First-principles data

KNaEuTaO5 (space group P4/nmm)
functional: r²SCAN
remark: without LO-TO splitting
highest phonon wavenumber at q = 0 (without LO–TO splitting): 817 cm⁻¹

amorphous Zn0.7La0.3O0.84N0.21 on 4H-SiC
functional: r²SCAN
remark: a learned potential made the glass
dielectric layer mass density: 5.596 g/cm^3
electronic dielectric constant of the gate insulator: 4.440

C13H14Cl2CoN2 (space group P21/m)
functional: r²SCAN+rVV10
average N Bader charge: -1.35 e
average H Bader charge: 0.06 e
average Co Bader charge: 1.21 e
average C Bader charge: 0.15 e
average Cl Bader charge: -0.69 e

PrSbO4 (space group P21/c)
functional: r²SCAN
remark: without LO-TO splitting
highest phonon wavenumber at q = 0 (without LO–TO splitting): 756 cm⁻¹

perovskite HfSrS3(010) slab
functional: r²SCAN
surface energy per unit area: 0.7 J/m²

InAsO3 (space group Pnma)
functional: r²SCAN
average In Bader charge: 1.99 e
average As Bader charge: 1.78 e
average O Bader charge: -1.26 e

C14H12CoN4O2 (space group C2/c)
functional: r²SCAN+rVV10 shifted to the HSE06 gap
energy at which direct absorption first reaches 1 per micrometre: 4.26 eV
calculated absorption onset relative to the band gap: 0.26 eV
energy at which direct absorption first reaches 10 per micrometre: 5.85 eV
direct absorption coefficient at 589 nm: 0.00 per μm
maximum theoretical PV efficiency for a 0.5-micrometer-thick absorber (direct absorption only): 0.0 %

VTlBa2O6 (space group I4/m)
functional: r²SCAN
remark: doubtful; without LO-TO splitting
highest phonon wavenumber at q = 0 (without LO–TO splitting): 749 cm⁻¹

Pt3MgY2Si4 (space group P-4m2)
functional: r²SCAN
small-sphere absorption in water over the 400–700 nm range: 17 μm²/μm³
small-sphere absorption in water over the 700–1350 nm range: 9.1 μm²/μm³

a-SiO2–Al2O3–La2O3 (77.3 mol% SiO2, 17.2 mol% Al2O3, 5.5 mol% La2O3)
functional: a learned potential
density ρ: 2.719 g/cm^3
number density n: 69.035 atoms/nm³
mean cation coordination number: 4.300

Sr3Rh2Au2Ge4 (space group Immm)
functional: r²SCAN
N(EF) including spin-orbit coupling: 0.36 per eV per atom

ZrCdSeO6 (space group P312), on the lattice of CdTiSeO6
functional: HSE06
calculated smallest direct gap: 3.885 eV